Simulation summary

Calculations on BaCa2Bi2 [P-3m1] with EV93 yield an orientationally averaged effective hole mass (harmonic average) of 0.410 m₀.

With r²SCAN with HSE06's shift, we obtain for S62Ge38 glass (remark: a learned potential made the glass) a refractive index at 1550 nm of 2.286.

Calculations on TeSe2 [R-3m] with r²SCAN+rVV10 yield an exfoliation energy per unit area of 12.3 meV/Å^2, an exfoliation energy per atom of 55 meV atom⁻¹ and an exfoliation energy relative to a lower-energy bulk stacking of 20.7 meV/Å^2.

With r²SCAN+rVV10 and r²SCAN, we obtain for InCl [Cmcm] a frequency of the most intense Raman mode of 50 1/cm, a strongest Raman peak area as % of total spectral area of 40, a Raman scattering efficiency S of the strongest mode of 3300 ×10⁻⁹ per cm per sr, a spectrally integrated Raman efficiency (all bands) of 8300 ×10⁻⁹ per cm per sr and an isotropic average of the electronic dielectric tensor of 6.38.

With r²SCAN, we obtain for Ti4W2Al3C3 [C2/c] (remark: metallic, and in good metals electrons carry most of the heat) a Pugh's ductility index (B/G) of 1.37, a longitudinal acoustic velocity of 7.13 km s⁻¹, a transverse sound velocity of 4.33 km s⁻¹, a mean sound velocity vm of 4.79 km s⁻¹, a Debye temperature of 600 K and a κL,min of 1.6 W/(m·K).

Calculations on the (001) surface of Tl2HgSiTe4 [I-42m] (10.5 Å film) with LDA (remark: doubtful: it includes the strain energy of another functional's geometry) yield a surface energy per unit area of 0.66 J/m².

With r²SCAN+rVV10, we obtain for Pnma Ni2Si(100) on Fd-3m Y2Ti2O7(100) (remark: this method failed a lab check: work of separation) an ideal work of separation (W_sep) of 1.43 J/m².

Calculations on the (110) surface plane of CoSn4 [I41/acd] (4.3 Å film) with SevenNet-l3i5 (machine-learned potential) yield a surface energy per unit area of 0.53 J/m².

Calculations on MgRu2Al10 [Cmcm] with r²SCAN yield an unscreened plasma frequency of 2.30 eV, a square root of the mean-square Fermi velocity of 3.61 ×10⁵ m/s, a figure of merit ρ0λ of 36.8 ×10⁻¹⁶ Ω m², a minimum plasma energy ħω_p of 2.03 eV, a largest intraband plasma frequency of 2.43 eV and a resistivity–mean free path product along the best axis of 32.6 ×10⁻¹⁶ Ω m².

Calculations on KNi(SeO4)2 [P-1] with r²SCAN+U yield a C44 of 20.4 GPa, a C55 of 18.3 GPa, a C66 of 32.6 GPa, a C14 of 2.6 GPa, a C15 of 9.9 GPa and a C16 of -11.8 GPa.

Calculations on Nb8Zn [I4/mmm] with r²SCAN yield an unscreened intraband plasma energy of 4.96 eV, a smallest principal value of unscreened ħω_p of 3.91 eV, a lowest plasmon excitation energy of 11.67 eV, a localised surface plasmon Q factor (−ε1/ε2) for 633 nm light of 0.40, a solar absorptivity of the opaque material of 31 % and a T_lum (film thickness 10 nm) of 18 %.

Calculations on CdCl2-type NiO2 with r²SCAN+U+rVV10 yield a bulk elastic modulus of 86 GPa.

Calculations on Cu2MgTiS4 [I-42m] with r²SCAN yield a shear modulus μ of 21.8 GPa, an elastic modulus (E) of 59.7 GPa, a transverse contraction ratio of 0.37, a density ρ of 3.47 g cm⁻³, a bulk modulus of 77.4 GPa and an AU of 0.59.

With r²SCAN+rVV10, we obtain for SrYCuTe3 [Cmcm] a VB1–VB2 splitting of 0.00 eV.

With r²SCAN+rVV10 shifted to the HSE06 gap, we obtain for InPS4 [P-1] a static index of refraction (electronic only) of 2.39, an electronic contribution to the dielectric constant of 5.71, a refractive index at 589 nm of 2.52, an optical anisotropy Δn in the long-wavelength limit of 0.310, a birefringence at 589 nm of 0.372 and a constringence of 13. Measurements on InPS4 (I-4) find a refractive index of 2.3784 (at 577 nm, in the basal plane).

Calculations on Ca2AlF8 [C2/m] with r²SCAN yield a conduction-band effective mass at 22° from [101] of 3.9 m₀.

With HSE06, we obtain for F on O's site next to Ti on Al's site in alpha-Al2O3 [R-3c] a spin magnetic moment in the +2 charge state of 0 μB, a spin magnetic moment in the +1 charge state of 1 μB, a spin magnetic moment in the 0 charge state of 2 μB and a spin magnetic moment in the -2 charge state of 2 μB.

Calculations on neutral interstitial oxygen in ordered BeSe0.5Te0.5 [P-4m2] (32-atom cell) with r²SCAN yield a largest host-atom relaxation distance of 0.779 angstrom.

With r²SCAN+rVV10 shifted to the HSE06 gap, we obtain for SrBiCuTe3 [P21/m] a n (λ = 589 nm, E at 20° to a) of 3.94, a real part of the refractive index for E ∥ b at 589 nm of 4.19 and a refractive index (589 nm, 32° from c) of 4.39.

Calculations on MoMnGa8 [Pm-3m] with r²SCAN yield a shear modulus μ of 70 GPa and an elastic modulus (E) of 169 GPa.

Calculations on Ra2YO3Cl [P4/nmm] with r²SCAN yield an electron mass m* in the basal (ab) plane of 0.39 m₀ and an electron effective mass along c of 1.3 m₀.

With r²SCAN+rVV10, we obtain for BaSb2Te4 [Cmcm] a CBM effective mass of 0.19 m₀.

With r²SCAN, we obtain for TeO2 [C2] (at 300 K) a phonon frequency below which 50% of the heat is carried for a grain size of 100 nm of 59 1/cm and a phonon frequency below which 90% of the heat is carried for a grain size of 100 nm of 342 1/cm.

Calculations on the (010) surface plane of BaAg2TiS4 [I222] (2 S termination above BaAg2Ti, from the bulk band edges) with r²SCAN yield a surface ionization potential of 5.16 eV.